Q: What does r2SCAN meta-GGA give for Zn₂SeS (P-4m2, No. 115)?
A: The hole Fröhlich polaron binding energy is 33 meV and the large-polaron binding energy for electrons is 17 meV.

Q: What does r2SCAN meta-GGA give for zirconium trisulfide (ZrS₃) (P2₁/m, No. 11)?
A: The hole Fröhlich polaron binding energy is 27 meV and the large-polaron binding energy for electrons is 28 meV.

Task: estimate the r2SCAN meta-GGA result for CdCu₂SiTeS₃ (Cm, No. 8).
Answer: hole Fröhlich polaron binding energy 23 meV and large-polaron binding energy for electrons 10 meV

Task: estimate the r2SCAN meta-GGA result for cadmium(II) sulfide (CdS) (P6₃mc, No. 186).
Answer: hole Fröhlich polaron binding energy 48 meV and large-polaron binding energy for electrons 20 meV

Q: What does r2SCAN meta-GGA give for orthorhombic magnesium silicon nitride?
A: The hole Fröhlich polaron binding energy is 200 meV and the large-polaron binding energy for electrons is 91 meV.